First-principles data

[r²SCAN] Hf3ZrGe2 [No. 42]: E_above_hull = 3 meV atom⁻¹, E_coh per atom = 6.16 eV atom⁻¹, Fermi-level density of states = 0.42 per eV per atom, Sommerfeld constant without mass enhancement = 5.88 mJ/(mol K²), density = 11.01 g cm⁻³, DFT+SOC formation energy = -0.738 eV atom⁻¹
[r²SCAN] TaFe4Al [F-43m]: E_above_hull = 47 meV atom⁻¹, E_coh per atom = 5.18 eV atom⁻¹, Fermi-level density of states = 0.52 per eV per atom, Sommerfeld constant without mass enhancement = 7.32 mJ/(mol K²), density = 9.27 g cm⁻³, DFT+SOC formation energy = -0.147 eV atom⁻¹
[r²SCAN] Ca8Rh2Ag [No. 8]: E_above_hull = 57 meV atom⁻¹, E_coh per atom = 2.99 eV atom⁻¹, Fermi-level density of states = 0.55 per eV per atom, Sommerfeld constant without mass enhancement = 14.3 mJ/(mol K²), density = 3.16 g cm⁻³
[r²SCAN] Y2CoIrAl [No. 44]: E_above_hull = 52 meV atom⁻¹, E_coh per atom = 5.37 eV atom⁻¹, Fermi-level density of states = 0.58 per eV per atom, Sommerfeld constant without mass enhancement = 6.85 mJ/(mol K²), density = 7.74 g cm⁻³, DFT+SOC formation energy = -0.628 eV atom⁻¹
[r²SCAN] HfIrPt2 [No. 123]: E_above_hull = 26 meV atom⁻¹, E_coh per atom = 7.24 eV atom⁻¹, Fermi-level density of states = 0.64 per eV per atom, Sommerfeld constant without mass enhancement = 6.08 mJ/(mol K²), density = 20.04 g cm⁻³, DFT+SOC formation energy = -1.008 eV atom⁻¹
[r²SCAN] C14 Laves phase KAg2: E_above_hull = 14 meV atom⁻¹, E_coh per atom = 2.18 eV atom⁻¹, Fermi-level density of states = 0.25 per eV per atom, Sommerfeld constant without mass enhancement = 1.77 mJ/(mol K²), density = 5.86 g cm⁻³
[r²SCAN] ScMg2Co9 [R-3m]: E_above_hull = 37 meV atom⁻¹, E_coh per atom = 4.21 eV atom⁻¹, Fermi-level density of states = 0.72 per eV per atom, Sommerfeld constant without mass enhancement = 20.3 mJ/(mol K²), density = 6.61 g cm⁻³
[r²SCAN] Mg4In3Ga3 [No. 220]: E_above_hull = 104 meV atom⁻¹, E_coh per atom = 2.30 eV atom⁻¹, Fermi-level density of states = 0.31 per eV per atom, Sommerfeld constant without mass enhancement = 7.3 mJ/(mol K²), density = 4.94 g cm⁻³